At the r2SCAN level, V2C (space group Pnma) shows an average Bader volume per V atom of 10.7 Å³ and an average Bader volume per C atom of 10.8 Å³.
At the r2SCAN level, Cs2WO4 (cesium tungstate) (space group No. 62) shows an average Bader volume per Cs atom of 36.4 Å³, an average Bader volume per W atom of 11.8 Å³ and an average Bader volume per O atom of 19.9 Å³.
At the r2SCAN level, La5Au2Ge2 (space group Cmce) shows an average Bader volume per La atom of 24.7 Å³, an average Bader volume per Au atom of 37.0 Å³ and an average Bader volume per Ge atom of 31.5 Å³.
At the r2SCAN level, Zr2CoAg (space group P4/mmm) shows an average Bader volume per Zr atom of 15.7 Å³, an average Bader volume per Co atom of 18.8 Å³ and an average Bader volume per Ag atom of 23.1 Å³.
According to r2SCAN+rVV10, C14H17N5 (space group No. 2) has an average Bader volume per C atom of 9.3 Å³, an average Bader volume per H atom of 6.1 Å³ and an average Bader volume per N atom of 13.8 Å³.
At the r2SCAN+rVV10 level, LaInBi2 (space group P4/mmm) shows an average Bader volume per La atom of 23.7 Å³, an average Bader volume per In atom of 27.3 Å³ and an average Bader volume per Bi atom of 33.6 Å³.
At the r2SCAN+rVV10 level, Pd5PtSe12 (space group No. 12) shows an average Bader volume per Pd atom of 15.5 Å³, an average Bader volume per Pt atom of 17.8 Å³ and an average Bader volume per Se atom of 23.8 Å³.
According to r2SCAN, Zr2FePdSb2 (space group I-42d) has an average Bader volume per Zr atom of 15.1 Å³, an average Bader volume per Fe atom of 16.0 Å³, an average Bader volume per Pd atom of 21.2 Å³ and an average Bader volume per Sb atom of 26.4 Å³.
At the r2SCAN level, BaMg2NiIn (space group No. 123) shows an average Bader volume per Ba atom of 30.7 Å³, an average Bader volume per Mg atom of 12.2 Å³, an average Bader volume per Ni atom of 39.5 Å³ and an average Bader volume per In atom of 33.3 Å³.
According to r2SCAN+rVV10, Y5CTe5 (space group No. 12) has an average Bader volume per Y atom of 16.2 Å³, an average Bader volume per C atom of 25.5 Å³ and an average Bader volume per Te atom of 41.8 Å³.
According to r2SCAN+U, Rb2NaCeBr6 (space group No. 14) has an average Bader volume per Rb atom of 30.1 Å³, an average Bader volume per Na atom of 9.8 Å³, an average Bader volume per Ce atom of 20.8 Å³ and an average Bader volume per Br atom of 44.6 Å³.
At the r2SCAN+rVV10 level, CePrGeBr2 (space group No. 156) shows an average Bader volume per Ce atom of 22.7 Å³, an average Bader volume per Pr atom of 22.3 Å³, an average Bader volume per Ge atom of 35.8 Å³ and an average Bader volume per Br atom of 39.4 Å³.